DFT results

With GFN1-xTB (tight binding), we obtain for In5AlP5As in P3m1 a unit cell volume of 309.7 Å³, a number of atoms in the cell of 12 and a volume per atom of 25.81 Å³. With GGA-PBEsol, we obtain for Y2Co6Al3B in P-6m2 a unit cell volume of 160.8 Å³ and a number of formula units Z of 1. Calculations on AgCs5Te3 in P-62m with GGA-PBE yield a unit cell volume of 510.2 Å³ and a number of atoms in the cell of 9. With r2SCAN meta-GGA, we obtain for α-Ga2O3 in R-3c a unit cell volume (hexagonal axes) of 291.5 Å³ and a number of formula units Z of 6. Calculations on PtNiPd4 in P1 with r2SCAN meta-GGA yield a unit cell volume of 87.31 Å³ and a number of formula units Z of 1. With r2SCAN meta-GGA, we obtain for Ru7Mo in P-6m2 a unit cell volume of 109.8 Å³, a number of formula units Z of 1 and a volume per atom of 13.73 Å³. With r2SCAN meta-GGA, we obtain for Bi2O2Se in C2/c a unit cell volume of 404.6 Å³, a number of atoms in the cell of 20 and a volume per atom of 20.23 Å³. With r2SCAN meta-GGA, we obtain for SrCaHf2O6 in P4mm a unit cell volume of 137.6 Å³ and a number of atoms in the cell of 10. Calculations on MgZnSn2Se3Te in Cm with MACE-MPA-0 (machine-learned potential) yield a unit cell volume (16 atoms) of 459.8 Å³. Calculations on Y2CoNi in I41md with r2SCAN meta-GGA yield a unit cell volume of 330.9 Å³ and a number of formula units Z of 4. Calculations on Ca6SnGeO2 in P4/mmm with SevenNet-0 (machine-learned potential) yield a unit cell volume (10 atoms) of 219.5 Å³. Calculations on BiRhS in P2_13 with r2SCAN meta-GGA (remark: doubtful: two programs disagree under PBEsol) yield a unit cell volume of 236.6 Å³ and a number of atoms in the cell of 12. Calculations on ReUB4 in Cmmm with GGA-PBEsol yield a unit cell volume of 240.8 Å³, a number of atoms in the cell of 24 and a volume per atom of 10.03 Å³. With r²SCAN+SOC, we obtain for TaYN2 in P6_3/mmc a unit cell volume of 96.38 Å³ and a number of atoms in the cell of 8. With r²SCAN+SOC, we obtain for GaLa4PS2 in P2/m a unit cell volume of 221.5 Å³ and a number of formula units Z of 1. With r2SCAN meta-GGA, we obtain for K3Au2C2N2 in C2/m a unit cell volume of 448.2 Å³, a number of atoms in the cell of 18 and a volume per atom of 24.90 Å³. Calculations on GeC in R-3m with PET-OMAD-S (machine-learned potential) yield a unit cell volume (hexagonal axes, Z = 6) of 146.4 Å³ and a volume per atom of 12.20 Å³. With r2SCAN meta-GGA, we obtain for Hf4Cr3Ag2Si3O24 in Pnc2 a unit cell volume (Z = 2) of 1103 Å³. With r²SCAN+rVV10, we obtain for TiCu3P2 in R-3m a unit cell volume (hexagonal axes) of 477.4 Å³, a number of atoms in the cell of 36 and a volume per atom of 13.26 Å³. Calculations on Zn8Mg3La3 in Immm with r2SCAN meta-GGA yield a unit cell volume of 588.3 Å³, a number of formula units Z of 2 and a volume per atom of 21.01 Å³. Calculations on MoRePAs3 in Cm with MACE-MPA-0 (machine-learned potential) yield a unit cell volume (Z = 2) of 193.3 Å³. With r²SCAN+U, we obtain for Sn2Ti5Cu7Na14O28 in P-1 a unit cell volume of 606.5 Å³ and a number of atoms in the cell of 56. Calculations on Ni7Co2Fe3 in C2 with r2SCAN meta-GGA yield a unit cell volume (Z = 2) of 260.7 Å³. With PBE+U, we obtain for SnNi4Li3O8 in P-1 a unit cell volume (Z = 1) of 152.2 Å³.